Simulation summary

ordered In₀.₅Ga₀.₅N in Pmc2₁, hole carriers by PBEsol on HSE06 bands + spin-orbit coupling → total DOS mass md* at T = 300 K 1.2 m₀, effective DOS N_eff (T = 300 K) 3.5 ×10¹⁹ per cm³, S (model, 1e18 cm⁻³, 300 K) 480 μV K⁻¹, calculated maximum power factor S²σ at T = 300 K 18 μW/(cm K²), high-frequency dielectric constant ε∞ 6.20, static relative permittivity 11.4